Calculated properties

compound; symmetry; theory; volume of the conventional unit cell (32 atoms) [Å³]
Gd₂GeO₅; Pnma; r2SCAN; 434.9